Task: estimate the PBEsol+DMFT result for cubic Hf3VC4 [Pm-3m, cubic].
Answer: electronic specific heat coefficient 7.912 mJ/(mol K²)

Task: estimate the PBEsol+DMFT result for tetragonal TiHfCN [I-4m2, tetragonal].
Answer: electronic specific heat coefficient 2.992 mJ/(mol K²)

Task: estimate the PBEsol+DMFT result for hexagonal Co4PtNi [P6/mmm, hexagonal].
Answer: electronic specific heat coefficient 193.86 mJ/(mol K²)

Q: What does PBEsol+DMFT give for tetragonal Hf2Pt2Co2ZnGa [P-4m2, tetragonal] (ε = +2.25% along [110], all other strain components zero)?
A: The electronic specific heat coefficient is 53.248 mJ/(mol K²).